NiAl (110)–CuAl2-type Ni2B (112) interface
functional: r²SCAN+rVV10
work of separation: 3.57 J/m²
work of adhesion (lesser of the work of separation and twice the metal surface energy): 3.57 J/m²
equilibrium contact angle: 38 deg
metal–substrate distance: 1.56 Å

Hf3SnN [Cmcm]
functional: r2SCAN
density of states within about 0.4 eV of the Fermi energy: 0.455 states/eV per atom

P42/mnm IrO2(110) on Fm-3m Pt(100)
functional: r²SCAN+rVV10
work of separation: 2.40 J/m²
shortest distance across the interface: 1.99 Å
junction contact potential: 0.19 eV

MoSb [P4/nmm]
functional: r²SCAN+rVV10
small-sphere absorption in water over the 400–700 nm range: 8.2 μm²/μm³
small-sphere absorption in water over the 700–1350 nm range: 2.5 μm²/μm³

K2NaIn3I6 [C2/m]
functional: r²SCAN+rVV10
average Bader charge of K: 0.82 e
average Bader charge of Na: 0.87 e
average Bader charge of In: 0.64 e
average Bader charge of I: -0.74 e

Ag2MnGeSe4 [Pmn21]
functional: r²SCAN+rVV10
Vzz at the Ag nucleus: -5.00 ×10²¹ V/m²
EFG asymmetry (Ag): 0.64
Vzz at the Mn nucleus: 1.54 ×10²¹ V/m²
EFG asymmetry (Mn): 0.18
modulus of the manganese nuclear quadrupole coupling e²Qq/h: 12.3 MHz
max. NQR freq. (Mn): 3.66 MHz

WMo3S8 [P-6m2], holes
functional: r²SCAN + spin-orbit coupling
remark: The undoped crystal's own electrons and holes change the coefficient by 10 μV/K or more up to 10¹⁸ per cm³ at 900 K, and the second set's often at heavier doping and lower temperature too. Those values hang on the gap, and on giving electrons and holes the same relaxation time. r2SCAN usually makes a gap too narrow
Seebeck coefficient at 300 K and a carrier concentration of 1e+18 cm⁻³: 453 uV/K
Seebeck coefficient at 300 K and a carrier concentration of 1e+19 cm⁻³: 257 uV/K
Seebeck coefficient at 300 K and a carrier concentration of 1e+20 cm⁻³: 90 uV/K
Seebeck coefficient at 300 K and a carrier concentration of 1e+21 cm⁻³: 34 uV/K

Y2MgAl [Fm-3m]
functional: r2SCAN
remark: metallic, and in good metals electrons carry most of the heat
electronic contribution to the thermal conductivity at 300 K (Wiedemann–Franz law): 24 W/m·K
B/G: 1.44
longitudinal acoustic velocity: 5.37 km/s
transverse wave speed cT: 3.23 km/s
average acoustic velocity: 3.57 km/s
Debye temperature (ΘD): 363 K
minimum lattice thermal conductivity κ_min: 0.77 W/m·K

Zn4SnTe5 [I4/mmm]
functional: r2SCAN
density of states within about 0.2 eV of the Fermi energy: 0.249 states/eV per atom

IrCu2 [C2/m]
functional: r2SCAN
Ir 5d contribution to N(EF) in states per eV per Ir atom: 0.96
Cu 3d contribution to N(EF) in states per eV per Cu atom: 0.16

KPtIO6 [P312], at 300 K
functional: r2SCAN
cubic anharmonic force as a percentage of the harmonic force at classical thermal displacements: 13
4ph percentage of the scattering rate of heat-carrying modes: 10
Wigner coherence term as a percentage of total κL: 1

SmNiO3 [Pm-3m], started as P4/mmm
functional: LDA
remark: doubtful: it includes the strain energy of another functional's geometry
total-energy difference E − E_Pm-3m: 0.03 meV per atom